Calculations on IrCo4 in I4/m, No. 87 with r²SCAN yield a lowest zone-center optical phonon frequency (negative if imaginary) of 156.2 1/cm.

With r²SCAN, we obtain for BaTi2As2O in P4/mmm, No. 123 a maximum spin moment within an atomic sphere of 0.43 Bohr magnetons.

Calculations on freieslebenite (AgPbSbS3) with r2SCAN+rVV10 yield a K0 of 39 GPa.

Calculations on the N(O) defect in WSb2O6 in P-1, No. 2 (Wyckoff position 2i (0.02, 0.74, 0.94), at the chemical potential limit that most favours the defect) with r2SCAN with HSE06 band edges yield a defect formation enthalpy with the Fermi energy at midgap of 2.51 eV.

Calculations on HfZr2Se4 in C2/m, No. 12 with r²SCAN yield a ρλ along the worst axis of 91.3 ×10⁻¹⁶ Ω m².

With r2SCAN+rVV10, we obtain for AlPSe in C2/m, No. 12 a V/N of 23.7 Å³/atom.

Calculations on La6Sb2AsSe3 in C2/m, No. 12 with r2SCAN+rVV10 yield an average QTAIM atomic volume of La of 23.8 Å^3, an average QTAIM atomic volume of Sb of 41.9 Å^3, an average QTAIM atomic volume of As of 36.1 Å^3 and an average QTAIM atomic volume of Se of 34.6 Å^3.

With r²SCAN, we obtain for Bi2MgTiO6 in P1 an average Bader charge of Bi of 1.93 e, an average Bader charge of Mg of 1.76 e, an average Bader charge of Ti of 2.27 e and an average Bader charge of O of -1.31 e.

With r2SCAN+rVV10, we obtain for F-43m AlAs(110) on P-4m2 InGaP2(112) [zincblende (110)] (remark: not checked against measurements) a band offset VBM(AlAs) − VBM(InGaP2) of -0.19 eV and a band offset CBM(AlAs) − CBM(InGaP2) of 0.10 eV.

Calculations on the (100) facet of ordered ZnTe0.25Se0.75 in P-43m, No. 215 (terminated by half a layer of Zn, with 2 Se beneath, from the bulk band edges) with HSE yield a conduction band minimum below the vacuum level of 3.67 eV.

With r²SCAN, we obtain for the interface between Cr3Si and Si(001), with segregated Zn an interface energy E_int of 1.76 J/m^2.

Calculations on CuNi2TeO6 in P1, No. 1 with r2SCAN+U yield an elastic constant C24 of 22.4 GPa, an elastic constant C25 of -9.8 GPa, an elastic constant C26 of -5.1 GPa, an elastic constant C34 of 22.8 GPa, an elastic constant C35 of -10.5 GPa and an elastic constant C36 of 2.1 GPa.